Computed values

Task: estimate the r2SCAN+rVV10 result for CsPrZnSeS2 in Pnma, No. 62.
Answer: mean atomic volume 30 Å^3/atom

Q: What does HSEsol give for Cs2Te in Pnma, No. 62?
A: The mean atomic volume is 51 Å^3/atom.

Q: What does MACE-MPA-0 (machine-learned potential) give for NbCu3 in I4/mmm?
A: The mean atomic volume is 14 Å^3/atom.

Q: What does r2SCAN give for Mg2Y2Cu2As3P in Cm, No. 8?
A: The mean atomic volume is 20 Å^3/atom.